Computed values

formula	symmetry	system	functional	result
Zr12Al8N3	R32	-	DFT (r2SCAN)	mass per unit volume 5.55 g/cm^3; energy relative to competing phases 87 meV/atom; cohesive energy 5.67 eV atom⁻¹; DOS at EF 0.60 per eV per atom
As2S2Se	R-3m	+0.75% isotropic strain within the (0001) plane	HSE06+D3	theoretical smallest valence-to-conduction band gap at the same k-point 1.411 eV; directional harmonic mean hole mass ⟨1/mh*⟩⁻¹ 0.567 m₀; E_strain 1.079 meV/atom; mean in-plane stress σ∥ (positive = tensile) 1.091 GPa
Zn2MnPd2O8	C2/m	-	r2SCAN shifted to the HSE06 gap	direct absorption edge (α = 1 μm⁻¹) 2.81 eV; theoretical absorption edge offset above Eg 0.19 eV; direct absorption edge (α = 10 μm⁻¹) 3.21 eV; absorption coefficient at 589 nm from direct transitions 0.00 per μm; photovoltaic efficiency limit of a 0.5 μm film from direct optical transitions 6.4 %
BaBiBSe4	C2/m	-	hybrid DFT (HSE06)	theoretical minimum direct band gap 2.19 eV; bandgap calculated with spin–orbit coupling (SOC) 1.62 eV; theoretical lowest direct bandgap including spin-orbit interaction 1.92 eV